DFT results

1. CeCdAsO (#129): r²SCAN incompressibility 67 GPa
2. NbMo2Cu (#123): r²SCAN near-Fermi-level density of states (DOS, window half-width ≈ 0.2 eV) 0.689 states/eV per atom, mean magnitude of the group velocity on the Fermi surface 5.433 10⁵ m/s, intraband plasma frequency ωp (isotropic average) 6.496 eV, ab-plane unscreened plasma frequency 6.706 eV, intraband plasma energy for polarisation parallel to the c axis 6.056 eV, directionally averaged resistivity–mean free path product 7.495 10⁻¹⁶ Ω m²
3. KPuP2S7 (#14): r2SCAN shifted to the HSE06 gap n(589 nm) at 5° from the a axis 2.10, n (E ∥ b, λ = 589 nm) 2.14, refractive index (589 nm, nearly ⊥ ab plane) 2.19
4. In2PAs (#12): HSE calculated lowest direct bandgap 0.903 eV
5. CaRu2O6 (#162), calculated at 300 K: r²SCAN κL 8.6 W/mK, isotope-pure lattice thermal conductivity (LTC) 8.7 W/mK, phonon thermal conductivity κph in grains of size 100 nm 6.1 W/mK, phonon thermal diffusivity Dph 3.5 mm²/s, volumetric heat capacity at constant volume 2.48 MJ/(m³ K), specific-heat-weighted anharmonic phonon linewidth in percent of frequency 1.2
6. Fe2Pd4Pt (#71): r²SCAN ΔHf -0.1 eV atom⁻¹
7. Na3Nd2TbSe6 (#12): r2SCAN+rVV10 shifted to the HSE06 gap (remark: 4f levels left out) calculated absorption onset energy minus bandgap 0.81 eV, direct optical absorption onset E_onset at 10 μm⁻¹ 3.41 eV, direct contribution to the absorption coefficient at 589 nm 0.00 per μm, ideal solar cell efficiency for a 0.5 μm thick absorber with direct absorption only 1.6 %
8. CaZn7O8 (#156), neutral O vacancy, Wyckoff 3d, x = 0.82, y = 0.18, z = 0.87, oxygen-rich growth conditions: r²SCAN formation energy E_f 4.2 eV
9. Al2RhO5 (#58): r²SCAN (remark: the magnetic order is undecided) net magnetization 0.1 μB/atom
10. NbRu2 (P63/mmc), on the lattice of MoRu2: GGA-PBEsol electrical resistivity at 300 K 24 μΩ cm
11. Ca2Pt3CuSn4 (#115): r²SCAN bulk resistivity times mean free path along the axis where the product is largest 34.8 ×10⁻¹⁶ Ω m²
12. FeVSe2 (#115): r2SCAN + spin-orbit coupling orbital moment μL of V for spins parallel to the c axis -0.020 Bohr magnetons, mL(V) with spins along the a direction -0.014 Bohr magnetons